First-principles data

La2Pt3Zn5 [Ibam] by r2SCAN -> interband imaginary permittivity ε″ at 3 eV 10, interband imaginary permittivity ε″ at 5 eV 7.3
cubic HfSnF6 [Fm-3m] by TASK -> harmonic average of the effective mass of holes over crystal directions 0.768 m0
Li2O(111) [Fm-3m] on a MoTe2(0001) [P63/mmc] substrate, coincidence cell 2 by r²SCAN+rVV10 -> interfacial work of separation 0.323 J m-2, shortest nearest-neighbour distance across the interface 2.98 Å, interfacial dipole -0.517 eV
orthorhombic SnO [Pmn21], H interstitial defect, growth conditions most conducive to defect formation by r²SCAN+rVV10 with HSE06 band edges -> defect formation energy of the +1 charge state for E_F at the valence band edge 0.13 eV, defect formation energy of the 0 charge state for E_F at the valence band edge 2.17 eV, defect formation energy of the -1 charge state for E_F at the valence band edge 3.24 eV